DFT results

| formula | symmetry | case | functional | density of states within about 0.2 eV of the Fermi energy [states/eV per atom] | average Fermi velocity [10⁵ m/s] | modulus of rigidity (Hill average) [GPa] | isotropic Young's modulus in the Voigt–Reuss–Hill (VRH) scheme [GPa] | C<sub>11</sub> [GPa] | C<sub>12</sub> [GPa] |
|---|---|---|---|---|---|---|---|---|---|
| ScCd | Pm-3m | on the lattice of AgCd | PBEsol | 1.102 | 3.108 | 48.58 | 131.1 | 166.8 | 133.6 |